At the r²SCAN level, the magnesium manganese antimonide MgMnSb (Pnma) shows a cell volume of 252.2 Å³ and a number of formula units Z of 4.

At the GGA-PBE level, indium gallium zinc oxide (R3m) shows a cell volume (hexagonal axes) of 254.7 Å³ and a number of formula units Z of 3.